Simulation summary

AlInZnS4 (I-4)
functional: DFT-r2SCAN
zz component of the Zn electric-field-gradient tensor in its principal axis system: -0.79 ×10²¹ V/m²
EFG asymmetry parameter η at the Zn site: 0.00
Zn quadrupolar coupling magnitude: 2.32 MHz
highest Zn NQR frequency: 0.697 MHz
zz component of the In electric-field-gradient tensor in its principal axis system: 3.33 ×10²¹ V/m²
EFG asymmetry parameter η at the In site: 0.00

Sn3AsSe6 (P21/m)
functional: r2SCAN+rVV10
zz component of the As electric-field-gradient tensor in its principal axis system: -1.91 ×10²¹ V/m²
EFG asymmetry parameter η at the As site: 0.38
As quadrupolar coupling magnitude: 14.4 MHz
highest As NQR frequency: 7.35 MHz

Na5ICl4 (I4/m)
functional: r2SCAN+rVV10
zz component of the I electric-field-gradient tensor in its principal axis system: 0.36 ×10²¹ V/m²
EFG asymmetry parameter η at the I site: 0.00
I quadrupolar coupling magnitude: 5.96 MHz
highest I NQR frequency: 1.79 MHz
zz component of the Cl electric-field-gradient tensor in its principal axis system: -0.65 ×10²¹ V/m²
EFG asymmetry parameter η at the Cl site: 0.98

AlNaFr2As2 (Ibam)
functional: r2SCAN+rVV10
zz component of the Fr electric-field-gradient tensor in its principal axis system: -8.76 ×10²¹ V/m²
EFG asymmetry parameter η at the Fr site: 0.52
zz component of the Na electric-field-gradient tensor in its principal axis system: 1.25 ×10²¹ V/m²
EFG asymmetry parameter η at the Na site: 0.50
Na quadrupolar coupling magnitude: 3.14 MHz
highest Na NQR frequency: 1.63 MHz

SnRhLa (C2/m)
functional: DFT-r2SCAN
zz component of the Sn electric-field-gradient tensor in its principal axis system: -16.0 ×10²¹ V/m²
EFG asymmetry parameter η at the Sn site: 0.75

Y2BC (C2/m)
functional: r2SCAN+rVV10
zz component of the B electric-field-gradient tensor in its principal axis system: -1.92 ×10²¹ V/m²
EFG asymmetry parameter η at the B site: 0.07
B quadrupolar coupling magnitude: 1.89 MHz
highest B NQR frequency: 0.945 MHz
zz component of the C electric-field-gradient tensor in its principal axis system: -2.14 ×10²¹ V/m²
EFG asymmetry parameter η at the C site: 0.01

InZnNi4 (C2/m)
functional: DFT-r2SCAN
zz component of the Zn electric-field-gradient tensor in its principal axis system: 3.36 ×10²¹ V/m²
EFG asymmetry parameter η at the Zn site: 0.03
Zn quadrupolar coupling magnitude: 9.92 MHz
highest Zn NQR frequency: 2.98 MHz
zz component of the In electric-field-gradient tensor in its principal axis system: 5.32 ×10²¹ V/m²
EFG asymmetry parameter η at the In site: 0.98

RbPbSbBr6 (P312)
functional: r2SCAN+rVV10
zz component of the Sb electric-field-gradient tensor in its principal axis system: -0.069 ×10²¹ V/m²
EFG asymmetry parameter η at the Sb site: 0.00
Sb quadrupolar coupling magnitude: 0.906 MHz
highest Sb NQR frequency: 0.272 MHz
zz component of the Br electric-field-gradient tensor in its principal axis system: 19.5 ×10²¹ V/m²
EFG asymmetry parameter η at the Br site: 0.85

CsAg2I2Cl (Cmcm)
functional: r2SCAN+rVV10
zz component of the I electric-field-gradient tensor in its principal axis system: 30.9 ×10²¹ V/m²
EFG asymmetry parameter η at the I site: 0.69
I quadrupolar coupling magnitude: 514 MHz
highest I NQR frequency: 143 MHz
zz component of the Cl electric-field-gradient tensor in its principal axis system: 3.83 ×10²¹ V/m²
EFG asymmetry parameter η at the Cl site: 0.42

Au3YLa2 (Cmmm)
functional: DFT-r2SCAN
zz component of the La electric-field-gradient tensor in its principal axis system: -1.38 ×10²¹ V/m²
La quadrupolar coupling magnitude: 6.87 MHz
highest La NQR frequency: 1.46 MHz
zz component of the Y electric-field-gradient tensor in its principal axis system: -1.91 ×10²¹ V/m²
EFG asymmetry parameter η at the Y site: 0.97

Sc2NiCuGa4 (Amm2)
functional: DFT-r2SCAN
zz component of the Ni electric-field-gradient tensor in its principal axis system: 3.35 ×10²¹ V/m²
EFG asymmetry parameter η at the Ni site: 0.80
Ni quadrupolar coupling magnitude: 13.1 MHz
highest Ni NQR frequency: 7.24 MHz
zz component of the Cu electric-field-gradient tensor in its principal axis system: 2.55 ×10²¹ V/m²
EFG asymmetry parameter η at the Cu site: 0.10

Sr3AuIn3Ge2 (P-62m)
functional: DFT-r2SCAN
zz component of the Sr electric-field-gradient tensor in its principal axis system: -1.52 ×10²¹ V/m²
EFG asymmetry parameter η at the Sr site: 0.93
Sr quadrupolar coupling magnitude: 11.2 MHz
highest Sr NQR frequency: 1.73 MHz
zz component of the In electric-field-gradient tensor in its principal axis system: -7.19 ×10²¹ V/m²
EFG asymmetry parameter η at the In site: 0.02

C16H15NO3 (P-1)
functional: r2SCAN+rVV10
zz component of the N electric-field-gradient tensor in its principal axis system: -10.9 ×10²¹ V/m²
EFG asymmetry parameter η at the N site: 0.06
N quadrupolar coupling magnitude: 5.41 MHz
highest N NQR frequency: 4.14 MHz

VBO3 (P21/m)
functional: r2SCAN+U
zz component of the V electric-field-gradient tensor in its principal axis system: -7.03 ×10²¹ V/m²
EFG asymmetry parameter η at the V site: 0.69
V quadrupolar coupling magnitude: 8.84 MHz
highest V NQR frequency: 1.80 MHz
zz component of the B electric-field-gradient tensor in its principal axis system: 2.84 ×10²¹ V/m²
EFG asymmetry parameter η at the B site: 0.11

Zr2PdAgF11 (C2/m)
functional: DFT-r2SCAN
zz component of the Ag electric-field-gradient tensor in its principal axis system: 8.17 ×10²¹ V/m²
EFG asymmetry parameter η at the Ag site: 0.06
zz component of the Zr electric-field-gradient tensor in its principal axis system: 6.39 ×10²¹ V/m²
EFG asymmetry parameter η at the Zr site: 0.92
Zr quadrupolar coupling magnitude: 27.2 MHz
highest Zr NQR frequency: 7.28 MHz

Fe2W4C (Fd-3m)
functional: DFT-r2SCAN
zz component of the Fe electric-field-gradient tensor in its principal axis system: 0.49 ×10²¹ V/m²
EFG asymmetry parameter η at the Fe site: 0.00
zz component of the C electric-field-gradient tensor in its principal axis system: -0.04 ×10²¹ V/m²